Calculated properties

compound, symmetry, case, functional, result
Ca1 Ge4 Rh4 Y1, No. 123, -, DFT (r2SCAN), 11 component of the elastic stiffness tensor in Voigt notation 214 GPa; 12 component of the elastic stiffness tensor in Voigt notation 98.2 GPa; 13 component of the elastic stiffness tensor in Voigt notation 84.0 GPa; 33 component of the elastic stiffness tensor in Voigt notation 196 GPa; 44 component of the elastic stiffness tensor in Voigt notation 63.6 GPa; 66 component of the elastic stiffness tensor in Voigt notation 95.5 GPa
Tb3Co3Ga, Cmcm, -, DFT (r2SCAN), volume 19.2 Å3/atom
Br6 Li2 Rb1 Sb1, No. 148, under biaxial strain of -0.8% in the (0001) plane, vdW-DF-cx, lowest zone-center optical phonon frequency (negative if imaginary) 42.46 1/cm
Li4 Mn1 Np3 Se8, No. 166, -, DFT (r2SCAN), EF-referenced center of mass of the occupied Se 4p partial DOS -2.72 eV
Mn1 Rb3 S3, No. 14, -, r2SCAN+rVV10, electric field gradient (EFG) Vzz at manganese nuclei -1.14 ×10²¹ V/m²; EFG asymmetry parameter η at the Mn site 0.21; modulus of the manganese nuclear quadrupole coupling e²Qq/h 9.09 MHz; highest zero-field quadrupole resonance frequency of the Mn nuclei 2.70 MHz
Ba2NF(10-11)/P(010) interface, -, -, r2SCAN+rVV10, ideal work of separation (W_sep) 0.53 J/m2; minimum interfacial distance 3.25 Å
Fr2NaInBr6, Fm-3m, -, hybrid DFT (HSE06), computed band gap Eg 3.08 eV
Cu2 La3 Ni4, No. 12, -, DFT (r2SCAN), 44 component of the elastic stiffness tensor in Voigt notation 30.4 GPa; 55 component of the elastic stiffness tensor in Voigt notation 16.5 GPa; 66 component of the elastic stiffness tensor in Voigt notation 18.6 GPa; 15 component of the elastic stiffness tensor in Voigt notation -8.7 GPa; 25 component of the elastic stiffness tensor in Voigt notation 3.3 GPa; 35 component of the elastic stiffness tensor in Voigt notation 6.7 GPa
Bi2 Ca1 O6 Sn1, No. 146, uniaxial strain ∥ [11-20]: -0.5%, hybrid DFT (HSE06), computed Eg (direct) 4.388 eV
Ca2 In1 O6 Ta1, No. 14, at a temperature of 600 K, DFT (r2SCAN), lattice component of thermal conductivity (κl) 2.8 W/(m K); phonon thermal conductivity of the isotopically pure crystal 2.8 W/(m K); lattice contribution to the thermal conductivity with 100 nm grains 2.4 W/(m K); phonon thermal diffusivity 0.89 mm²/s; isochoric heat capacity Cv 3.11 MJ/(m³ K); heat-capacity-weighted anharmonic linewidth-to-frequency ratio in percent 5.7
In1 La3 O6, No. 36, Mg_In center, r2SCAN with HSE06 band edges, ZPL position for electron capture by a center of charge 0 3.36 eV
La2O2(O2), C2/m, at 300 K, DFT (r2SCAN), phonon frequency below which 50% of the heat is carried for a grain size of 100 nm 91 1/cm; phonon frequency below which 90% of the heat is carried for a grain size of 100 nm 191 1/cm
Mo1 Se3 Te1 W1, No. 187, -, DFT (r2SCAN), r2SCAN band gap without spin-orbit coupling 0.61 eV
Ag2 Na1 Rb1 Te2, No. 164, -, DFT (r2SCAN), average electron effective mass 0.11 m0
In4 Mg1 Mn1 S3 Se5, No. 1, -, PET-OMat-S (machine-learned potential), transverse wave speed cT in a polycrystalline solid 1.955 km s⁻¹; Debye temperature (elastic) 223.4 K
V(C4O4)F·2H2O, No. 14, -, r2SCAN+U+rVV10, bulk modulus 36 GPa